| compound | space group | method | lowest optical-branch frequency at the BZ center (negative for an imaginary mode) [cm⁻¹] |
|---|---|---|---|
| TiP2O6F2 | P-3, trigonal | HSE06+D3 | 69.98 |